{"compound": "CoSi", "space_group": "F-43m", "method": "DFT (PBE)", "unit cell volume (8 atoms) [Å³]": 131.9}
{"compound": "Nb3SiN", "space_group": "Cmcm, orthorhombic", "method": "r2SCAN meta-GGA", "unit cell volume (Z = 4) [Å³]": 281.8, "volume per atom [Å³]": 14.09}
{"compound": "TlLaTe2", "space_group": "R-3m, rhombohedral", "method": "r2SCAN+rVV10", "unit cell volume (hexagonal axes) [Å³]": 449.9, "number of formula units Z": 3}
{"compound": "cubic indium sesquioxide", "method": "LAK", "unit cell volume [Å³]": 1077, "number of atoms in the cell": 80, "volume per atom [Å³]": 13.46}
{"compound": "quartz (silicon dioxide)", "space_group": "P3221, trigonal", "method": "non-SCC DFTB (tight binding)", "unit cell volume (Z = 3) [Å³]": 110.7, "volume per atom [Å³]": 12.30}
{"compound": "GaAl4As5", "space_group": "Cm, monoclinic", "method": "PET-MAD-S 1.6+D3(BJ) (machine-learned potential)", "unit cell volume (20 atoms) [Å³]": 451.1}
{"compound": "RuCoAl2", "space_group": "P4/mmm, tetragonal", "method": "DFT (PBE)", "unit cell volume (Z = 1) [Å³]": 50.60}
{"compound": "RuAs4", "space_group": "P-1, triclinic", "method": "SevenNet-l3i5 (machine-learned potential)", "unit cell volume [Å³]": 293.5, "number of formula units Z": 3}
{"compound": "Zr5Ti7O24", "space_group": "Pc", "method": "r2SCANh", "unit cell volume [Å³]": 766.1, "number of formula units Z": 2, "volume per atom [Å³]": 10.64}
{"compound": "Hg4SSe2Te", "space_group": "Pmm2, orthorhombic", "method": "DFT (PBEsol)", "unit cell volume [Å³]": 234.2, "number of atoms in the cell": 8}
{"compound": "KPdSbO5", "space_group": "C2/m, monoclinic", "method": "r2SCAN+rVV10", "unit cell volume [Å³]": 500.2, "number of formula units Z": 4}
{"compound": "KNbO3", "space_group": "Pm-3m", "method": "r2SCAN+D3(BJ)-ATM", "unit cell volume (5 atoms) [Å³]": 63.48, "volume per atom [Å³]": 12.70}
{"compound": "2H-aluminium phosphide", "method": "r2SCAN meta-GGA", "unit cell volume (4 atoms) [Å³]": 82.39, "volume per atom [Å³]": 20.60}
{"compound": "MgCdHg2S4", "space_group": "Pm", "method": "DFT-LDA", "unit cell volume [Å³]": 189.9, "number of formula units Z": 1, "volume per atom [Å³]": 23.74}
{"compound": "HfSe", "space_group": "P63/mmc", "method": "DFT (PBEsol)", "unit cell volume (Z = 2) [Å³]": 74.62}
{"compound": "Lu5Sn3", "space_group": "P63/mcm, hexagonal", "method": "HSE06 hybrid DFT", "unit cell volume (Z = 2) [Å³]": 424.8}
{"compound": "UNiZn", "space_group": "P-62m, hexagonal", "method": "r2SCAN meta-GGA", "unit cell volume (9 atoms) [Å³]": 152.0, "volume per atom [Å³]": 16.89}
{"compound": "PbSnO2Se", "space_group": "I4mm, tetragonal", "method": "PBE+D3(BJ)", "unit cell volume [Å³]": 180.9, "number of formula units Z": 2}
{"compound": "Ba3ZnSe4", "space_group": "R-3c", "method": "MACE-MPA-0 (machine-learned potential)", "unit cell volume (hexagonal axes, Z = 6) [Å³]": 1599}
{"compound": "CrV2O6", "space_group": "P-1, triclinic", "method": "r2SCAN+U", "unit cell volume [Å³]": 230.8, "number of atoms in the cell": 18, "volume per atom [Å³]": 12.82}
{"compound": "Mg2Cu", "space_group": "Fddd, orthorhombic", "method": "AM05", "unit cell volume [Å³]": 850.1, "number of formula units Z": 16, "volume per atom [Å³]": 17.71}
{"compound": "Cu3RuO4", "space_group": "P-1, triclinic", "method": "r2SCAN meta-GGA", "unit cell volume [Å³]": 183.8, "number of formula units Z": 2}
{"compound": "LiZrCoSi", "space_group": "F-43m, cubic", "method": "r2SCAN meta-GGA", "unit cell volume (16 atoms) [Å³]": 209.6}
{"compound": "Mg2NbN3", "space_group": "C2/c, monoclinic", "method": "optB88-vdW", "unit cell volume (Z = 4) [Å³]": 302.1}